DFT results

Q: What does r2SCAN meta-GGA give for monoclinic AgBiW₂O₈ in C2/m?
A: The calculated logarithmic volume derivative of the minimum direct bandgap is -1.86 eV and the bulk modulus under hydrostatic loading is 71.9 GPa.

Q: What does r2SCAN meta-GGA give for monoclinic Pb(N₃)Cl in P2₁/m?
A: The calculated logarithmic volume derivative of the minimum direct bandgap is 0.33 eV and the bulk modulus under hydrostatic loading is 44.7 GPa.

Q: What does r2SCAN+U give for CrW3(PO4)6 in P1?
A: The calculated logarithmic volume derivative of the minimum direct bandgap is 0.04 eV, the volume dependence of the magnetic moment, ∂ln m/∂ln V is 0.05 and the bulk modulus under hydrostatic loading is 60.2 GPa.

Q: What does r2SCAN+U give for Co3Fe(PO4)4 in Pm?
A: The calculated logarithmic volume derivative of the minimum direct bandgap is -1.00 eV, the volume dependence of the magnetic moment, ∂ln m/∂ln V is 0.03 and the bulk modulus under hydrostatic loading is 60.2 GPa.

Q: What does r2SCAN meta-GGA give for orthorhombic Gd₂SiO₄Te in Pbcm?
A: The calculated logarithmic volume derivative of the minimum direct bandgap is -4.38 eV, the volume dependence of the magnetic moment, ∂ln m/∂ln V is 0.02 and the bulk modulus under hydrostatic loading is 118 GPa.

Task: estimate the r2SCAN meta-GGA result for rhombohedral CaLa₂TiO₆ in R-3.
Answer: calculated logarithmic volume derivative of the minimum direct bandgap -1.12 eV and bulk modulus under hydrostatic loading 128 GPa